First-principles data

Compound, Space group, Case, Method, Result
TlSbSe₂, "P2₁/m, No. 11", -, r2SCAN+rVV10, "electrons per atom (filled shells, Se 4p) 4.5; band centre from the valence band top (filled shells, Se 4p) -2.49 eV"
Rb₂SrMgBi₂, "P4̄m2, No. 115", lattice parameters set to Cs₂SrMgBi₂ values, DFT-HSE06, mean distance to the nearest neighbour 3.530 Å; mean distance from the Rb site to its 13 nearest neighbours 4.297 Å
La₂LuO₃, "P3̄m1, No. 164", -, MACE-MPA-0 (machine-learned potential), lowest optical phonon at the zone centre (negative if imaginary) 64.93 cm⁻¹
BAs(110) with a Mo overlayer, -, -, DFT-r2SCAN, interface energy 1.84 J/m²
MgGa2Se3Te, P1, -0.75% uniaxial strain along [010], DFT-PBEsol, "energy relative to the unstrained cell 0.141 meV/atom; uniaxial stress, positive in tension -0.226 GPa"
Fm3̄m CeO₂(110) on a Pm3̄m SrTiO₃(110) substrate, -, -, r2SCAN+rVV10, work of separation 1.27 J/m²; shortest distance across 2.27 Å; interface dipole -1.03 eV
Ag2PSe4, Cmcm, -, DFT-r2SCAN, mean Bader basin volume (Ag) 20.1 Å³; mean Bader basin volume (P) 15.2 Å³; mean Bader basin volume (Se) 28.5 Å³
Bi₂InTe₄, "R3̄m, No. 166", -, r2SCAN+rVV10, calculated band gap 0.00 eV
"Fm3̄m Th(111) on a Pm3̄m ThTe(110) substrate, fit 2", -, -, r2SCAN+rVV10, work of separation 1.87 J/m²; shortest distance across 3.31 Å; contact potential 1.01 eV
Cs₃As₂, "C2/c, No. 15", -, r2SCAN+rVV10, field gradient Vzz (As) 15.7 ×10²¹ V/m²; field gradient's asymmetry (As) 0.48; quadrupole coupling size (As) 118 MHz; highest NQR line (As) 61.4 MHz
SrB₂Se₄, "P2₁/c, No. 14", -, DFT-r2SCAN, volume 22.4 Å³/atom
CsZnI₃, "Cmc2₁, No. 36", -, r2SCAN+rVV10, "electrons per atom (filled shells, Cs 5p) 6.0; band centre from the valence band top (filled shells, Cs 5p) -7.42 eV; electrons per atom (filled shells, Zn 3d) 10; band centre from the valence band top (filled shells, Zn 3d) -6.04 eV; electrons per atom (filled shells, I 5p) 5.6; band centre from the valence band top (filled shells, I 5p) -1.24 eV"